Computed values

We ran DFT (r2SCAN) on ScTaCo₂Sb₂ in Pmn2₁ and found that its electronic part of the relative permittivity (εel) is 17.1, its ionic contribution to the dielectric constant is 8.43, its real part of the refractive index is 4.13, its double refraction is 0.003, its reflectance R (hν < Eg) is 0.372 and its electronic contribution to the polarizability is 21.4 Å³ per formula unit. When Cu3VTe2Se2 in Cmm2 is calculated with DFT (r2SCAN), the electronic part of the relative permittivity (εel) is 9.00, the ionic contribution to the dielectric constant is 0.56, the real part of the refractive index is 3.00, the double refraction is 0.142, the reflectance R (hν < Eg) is 0.250 and the electronic contribution to the polarizability is 33.0 Å³ per formula unit. When HoTaO4 in P2/c is calculated with hybrid DFT (HSE06), the electronic part of the relative permittivity (εel) is 4.11, the real part of the refractive index is 2.03, the double refraction is 0.084, the reflectance R (hν < Eg) is 0.115 and the electronic contribution to the polarizability is 8.81 Å³ per formula unit. When mullite-type Bi₂Fe₄O₉ is calculated with r2SCAN+U and PBEsol+U, the electronic part of the relative permittivity (εel) is 6.37, the ionic contribution to the dielectric constant is 11.5, the real part of the refractive index is 2.52, the double refraction is 0.114, the reflectance R (hν < Eg) is 0.187 and the electronic contribution to the polarizability is 31.4 Å³ per formula unit.